Simulation summary

r2SCAN gives Ac₃AlLiS₇ in #173 a unit cell volume (Z = 2) of 586.1 Å³ and a volume per atom of 24.42 Å³. r2SCAN+rVV10 predicts that tetragonal Mo₂N has a unit cell volume (Z = 4) of 142.6 Å³ and a volume per atom of 11.88 Å³. r2SCAN gives MoPd4Pt3 in Pmmn a unit cell volume (Z = 2) of 240.5 Å³. r2SCAN gives Li3BeBrF4 in R3m a unit cell volume (hexagonal axes) of 374.5 Å³ and a number of formula units Z of 3. r2SCAN gives F₁₁Ir₂K in #140 a unit cell volume (Z = 4) of 955.9 Å³. PBEsol gives Ba₂Br₃Cl₃Cs₂ in #25 a unit cell volume of 439.3 Å³, a number of formula units Z of 1 and a volume per atom of 43.93 Å³. GFN1-xTB (tight binding) predicts that GeSi₃ in #8 has a unit cell volume (24 atoms) of 581.4 Å³. r2SCAN predicts that CHf₃N₃Zr in #107 has a unit cell volume (16 atoms) of 191.1 Å³. PBEsol gives K2SiP2 in Ibam a unit cell volume of 531.1 Å³ and a number of formula units Z of 4. r2SCAN gives I₁₆O₈₀Pr₁₅Tm in #5 a unit cell volume (Z = 2) of 3315 Å³ and a volume per atom of 14.80 Å³. r2SCAN gives CeIr₂P₂ in #129 a unit cell volume (10 atoms) of 165.3 Å³ and a volume per atom of 16.53 Å³. PBE gives AuInMnZr in #99 a unit cell volume of 76.83 Å³, a number of atoms in the cell of 4 and a volume per atom of 19.21 Å³. r2SCAN gives Ba₂Sc₂Se₅ in #52 a unit cell volume (Z = 4) of 1039 Å³. PBEsol gives As₃In₅P₂ in #119 a unit cell volume of 540.9 Å³ and a number of atoms in the cell of 20. r2SCAN gives HfOZr₂ in #15 a unit cell volume of 282.4 Å³ and a number of formula units Z of 4. r2SCAN+rVV10 predicts that BrSbSe in #62 has a unit cell volume of 346.8 Å³ and a number of atoms in the cell of 12.